First-principles data

r2SCAN gives Ni3RhSi4 (Pm) a principal component of the electric field gradient at the rhodium site of -3.98 ×10²¹ V/m² and a η of the EFG at Rh of 0.65. r2SCAN predicts that corundum-type Ti2O3 (R-3c) has a mass per unit volume of 4.63 g/cm^3, a decomposition energy (negative if stable) of -21 meV/atom and a cohesive energy of 6.74 eV/atom. In the lab, it shows a density of 4486 kg/m³, or 4.486 g/cm³ (corundum type) and a cohesive energy of 6.641 eV per atom (heats of formation). r2SCAN+rVV10 gives Te7 Y4 (#111) (remark: metallic, and in good metals electrons carry most of the heat) a Pugh's ratio B/G of 1.88, a longitudinal wave velocity of 4.06 km s⁻¹, a shear wave velocity of 2.26 km s⁻¹, an average acoustic velocity of 2.52 km s⁻¹, a Debye temperature T_D of 242 K and a minimal lattice thermal conductivity (k_min) of 0.50 W m⁻¹ K⁻¹. r2SCAN+rVV10 predicts that Al2 Bi3 Cs3 (#11) has a hole effective mass along [001] of 0.83 m_0, a hole mass along the b-axis of 0.94 m_0 and an effective hole mass m_h along the reciprocal axis a* of 9.1 m_0. r2SCAN+U gives H2 Mn1 O7 P2 (#15) a Mn RMS displacement per axis at 0 K of 0.046 Å, a H RMS displacement per axis at 0 K of 0.124 Å, a P RMS displacement per axis at 0 K of 0.043 Å and an O RMS displacement per axis at 0 K of 0.062 Å. r2SCAN with HSE06 band edges predicts that the point defect Na_Ca in Ca3 O8 P2 (#166) (6c position, (x, y, z) = (0, 0, 0.2), growth chemical potentials minimizing the defect's E_form) (remark: further charges may be stable) has a formation energy E_f of the defect with charge 0 for a Fermi level at the top of the valence band of 1.22 eV and a formation energy E_f of the defect with charge -1 for a Fermi level at the top of the valence band of 2.56 eV. r2SCAN+rVV10 predicts that Tl2GeIBrCl2 (I4mm) has a magnitude of e²qQ/h at the I site of 237 MHz, a highest NQR transition frequency for I of 71.2 MHz, a principal component of the electric field gradient at the bromine site of 19.3 ×10²¹ V/m², a η of the EFG at Br of 0.00, a magnitude of e²qQ/h at the Br site of 144 MHz and a highest NQR transition frequency for Br of 72.0 MHz. r2SCAN gives Mn6 Si6 Zr1 (#191) a largest spin magnetic moment in an atom-centered sphere of 2.22 μ_B. Stillinger-Weber (force field) predicts that Hg3SeTe2 (I-4m2) has a softest optical mode frequency at q = 0 (negative if unstable) of 45.49 cm^-1. r2SCAN predicts that Au2 In6 Sr1 (#123) has a nearest-neighbour spacing d(Au–Au) of 2.71 Å, a minimum gold–indium bond distance d_min of 2.86 Å, a nearest-neighbour spacing d(In–In) of 3.17 Å and a minimum strontium–gold bond distance d_min of 3.45 Å. r2SCAN gives the (112) surface of H5 Na1 O6 P2 (#9) a surface formation energy of 0.25 J/m^2. r2SCAN predicts that F5 Fr1 K4 (#12) has a mean net atomic charge of Fr from Bader analysis of 0.90 e, a mean net atomic charge of K from Bader analysis of 0.88 e and a mean net atomic charge of F from Bader analysis of -0.88 e. PBEsol gives fcc Ni a net magnetic moment μ of 0.60 μB/atom. As measured, Ni (Fm-3m) has a saturation moment per atom of 0.61 μB (fcc, 298 K). r2SCAN predicts that Ca1 N4 P2 (#9) has a m_h* (11° from a*) of 0.53 m_0, a hole mass along the b-axis of 4.2 m_0 and a valence-band hole effective mass at an angle of 11° to c of 7.6 m_0. r2SCAN predicts that Au1 Pd12 Pt5 (#12) has an enthalpy of formation of -0.02 eV/atom. SevenNet-l3i5 (machine-learned potential) gives Al6 Ir1 Ni1 Ru4 (#99) a G_H of 58.53 GPa, a VRH-averaged elastic modulus E of 159.9 GPa, a stiffness matrix element C11 of 312.9 GPa, a stiffness matrix element C12 of 149.3 GPa, a stiffness matrix element C13 of 146.6 GPa and a stiffness matrix element C33 of 286.0 GPa. PBEsol gives As2 Ga1 In1 (#8) (under biaxial strain of +1.5% in the (001) plane) (remark: without LO-TO splitting) a highest-frequency Γ mode without LO–TO splitting of 244 cm^-1. r2SCAN+U and HSE06 predicts that Mg4NiO5 (C2/m) has an ion-clamped dielectric constant of 3.29, an ε_0 − ε_∞ of 6.64, a RI of 1.81, an optical birefringence of 0.009, a normal-incidence reflectivity from ε_∞ of 0.084 and an electronic polarizability α_e of 9.57 Å³ per formula unit. r2SCAN gives H5 K2 Mn1 (#123) a 3p-projected electron count per K site in the occupied bands of 6.0, a K 3p-band center vs. VBM (occupied states) of -14.84 eV, a 3d-projected electron count per Mn site in the occupied bands of 5.4, a Mn 3d-band center vs. VBM (occupied states) of -3.64 eV, a 1s-projected electron count per H site in the occupied bands of 1.4 and a H 1s-band center vs. VBM (occupied states) of -3.79 eV. strained cells' levels (r2SCAN, without spin-orbit coupling) gives I2 Pt1 (#58) (temperature: 900, bands: hse06, carriers: electrons, doping: 19) a CBM deformation potential E_def of 0.5 eV. HSE06+SOC predicts that holes in beta-ZnP2 (#14) has a (S²σ/τ)_max at room temperature of 9.6 ×10¹⁰ W/(m K² s), a (S²σ/τ)_max at T = 600 K of 23 ×10¹⁰ W/(m K² s) and a (S²σ/τ)_max at T = 900 K of 38 ×10¹⁰ W/(m K² s). r2SCAN gives As1 Ge1 Mo1 (#12) a B_0 of 151 GPa. HSE06 predicts that Cl2 Cs1 F2 K1 (#107) has a calculated min. direct gap of 4.60 eV and a calculated band gap with SOC of 4.48 eV. PBEsol predicts that Mg2CdZn2Se5 (R3m) has a Debye temperature derived from elastic moduli of 231.2 K.